Calculated properties

At the r2SCAN level, Sr2Cu4Zn5 (space group C2/m) shows a convex hull distance ΔE_hull of 92 meV/atom, a cohesive energy of 2.52 eV/atom, a density of states at the Fermi level of 0.40 per eV per atom, an unrenormalised electronic heat capacity coefficient of 10.3 mJ/(mol K²) and a calculated density of 6.01 g/cc.